First-principles data

Formula	Symmetry	Theory	Wavelength (dip in reflectance) [nm]	Reflectance (dip in reflectance) [%]
TiNiAuAl	F-43m	DFT-r2SCAN	690	41
Sc₄Pt₂AgGa	R-3m	DFT-r2SCAN	490	30
Mg₂ZnAl₃	R-3m	DFT-r2SCAN	650	79
Sc₃NiPt₂	P-3m1	DFT-r2SCAN	450	26
YPtZn	Cmcm	DFT-r2SCAN	420	34
LaRh₂GaSi	I4mm	DFT-r2SCAN	540	43
Ni2Cu3Ga8	Cmmm	DFT-r2SCAN	670	52
ThBi₂	P4/nmm	r2SCAN+rVV10	720	40
Ba₄Se₂BrCl	P2/m	r2SCAN+rVV10	540	1
Sr₂SnSb₄	P-4m2	r2SCAN+rVV10	540	31
BaSrIn₂	Fm-3m	DFT-r2SCAN	690	57
Ba₃Fe₂O₇	I4/mmm	r2SCAN+U	630	16
BaLaNi₄Si₂	P-6m2	DFT-r2SCAN	490	44
EuPd2Si2	I4/mmm	DFT-r2SCAN	420	29
Ti2CBi	P63/mmc	DFT-r2SCAN	480	44
trigonal iridium ditelluride	-	r2SCAN+rVV10	590	42
VFe₆Rh	P4/mmm	DFT-r2SCAN	420	55
Hf3Zn11	Immm	DFT-r2SCAN	420	43
TaMn₂Ni₉	P4/mmm	DFT-r2SCAN	720	58
Cu₄Al	I4/m	DFT-r2SCAN	480	35
Y₃Ag₄Zn₂	Amm2	DFT-r2SCAN	670	49
Hf₂FeRu	P4/mmm	DFT-r2SCAN	690	47
YAu4ZnAl2	R-3m	DFT-r2SCAN	420	52
ScMgTi₂N	P4/mmm	DFT-r2SCAN	460	44